Compound & Space group & Method & Result \\
\hline
tetragonal Ba5SnI4 & I4/m, #87 & r2SCAN+rVV10 & states at Fermi level with spin-orbit coupling 0.43 per eV per atom \\
monoclinic Cu5Au & Cm, #8 & r²SCAN & states at Fermi level with spin-orbit coupling 0.30 per eV per atom \\
Ba2Pt4SnBi3 & P-4m2 & r2SCAN+rVV10 & states at Fermi level with spin-orbit coupling 0.57 per eV per atom \\
Ce4Co2Sn5 & C2/m & r²SCAN & states at Fermi level with spin-orbit coupling 0.56 per eV per atom \\
orthorhombic NbVRhPt & Pmmm, #47 & r²SCAN & states at Fermi level with spin-orbit coupling 0.63 per eV per atom; cohesive energy with spin-orbit coupling 5.92 eV/atom \\
TaIr3In2 & P4/mmm & r²SCAN & states at Fermi level with spin-orbit coupling 0.54 per eV per atom \\
triclinic In2TaF8 & P-1, #2 & r2SCAN+rVV10 & states at Fermi level with spin-orbit coupling 0.15 per eV per atom \\
orthorhombic Hf3NiIr2ZnGa2 & Amm2, #38 & r²SCAN & states at Fermi level with spin-orbit coupling 0.67 per eV per atom \\
orthorhombic La2RhSn4 & Amm2, #38 & r²SCAN & states at Fermi level with spin-orbit coupling 0.52 per eV per atom \\
MgAg4Bi & F-43m & r²SCAN & states at Fermi level with spin-orbit coupling 0.41 per eV per atom \\
Ta8Ni & I4/mmm & r²SCAN & states at Fermi level with spin-orbit coupling 0.81 per eV per atom; cohesive energy with spin-orbit coupling 7.21 eV/atom \\
orthorhombic Nb12PtSn3 & Pmmm, #47 & r²SCAN & states at Fermi level with spin-orbit coupling 1.03 per eV per atom \\
orthorhombic GdIr2B2 & Fddd, #70 & r²SCAN & states at Fermi level with spin-orbit coupling 0.45 per eV per atom \\
tetragonal BiSc2O2 & I4/mmm, #139 & r²SCAN & states at Fermi level with spin-orbit coupling 0.12 per eV per atom \\
Mg3Ga2Sn & P4/mmm & r²SCAN & states at Fermi level with spin-orbit coupling 0.35 per eV per atom \\
tetragonal Ti5B2Sb & I4/mcm, #140 & r²SCAN & states at Fermi level with spin-orbit coupling 0.88 per eV per atom \\
Y2PtSi3 & Imm2 & r²SCAN & states at Fermi level with spin-orbit coupling 0.41 per eV per atom; cohesive energy with spin-orbit coupling 5.56 eV/atom \\
Sr2PdPtSn4 & Amm2 & r²SCAN & states at Fermi level with spin-orbit coupling 0.32 per eV per atom \\
Cr2GeVTe6 & R3 & r2SCAN+rVV10 & states at Fermi level with spin-orbit coupling 0.39 per eV per atom \\
monoclinic Pd6Pt2Sn & C2/m, #12 & r²SCAN & states at Fermi level with spin-orbit coupling 0.98 per eV per atom \\
orthorhombic Hf4TiRh3 & Pmmm, #47 & r²SCAN & states at Fermi level with spin-orbit coupling 0.66 per eV per atom; cohesive energy with spin-orbit coupling 6.24 eV/atom \\
orthorhombic CaInBi & Pnma, #62 & r2SCAN+rVV10 & states at Fermi level with spin-orbit coupling 0.25 per eV per atom \\
orthorhombic Y3Ni2Sn3 & Cmcm, #63 & r²SCAN & states at Fermi level with spin-orbit coupling 0.37 per eV per atom \\
tetragonal CaPd5Sn & P4/mmm, #123 & r²SCAN & states at Fermi level with spin-orbit coupling 0.29 per eV per atom \\
Ba3Pt4Zn7 & C2/m & r²SCAN & states at Fermi level with spin-orbit coupling 0.41 per eV per atom \\
Heusler Ni2MnSb & Fm-3m, #225 & r²SCAN & states at Fermi level with spin-orbit coupling 0.52 per eV per atom \\
cubic CaIr4As12 & Im-3, #204 & r²SCAN & states at Fermi level with spin-orbit coupling 0.28 per eV per atom \\
Hf2Ru3Ir3 & Pmmm & r²SCAN & states at Fermi level with spin-orbit coupling 1.04 per eV per atom; cohesive energy with spin-orbit coupling 6.73 eV/atom \\
monoclinic V4W5Mo2 & C2/m, #12 & r²SCAN & states at Fermi level with spin-orbit coupling 0.51 per eV per atom \\
hexagonal ThCo5 & P6/mmm, #191 & r²SCAN & states at Fermi level with spin-orbit coupling 0.97 per eV per atom \\
tetragonal Rb2Sc2Sb2S & I4/mmm, #139 & r2SCAN+rVV10 & states at Fermi level with spin-orbit coupling 0.19 per eV per atom \\
Y2PtAu & Pmc21 & r²SCAN & states at Fermi level with spin-orbit coupling 0.58 per eV per atom \\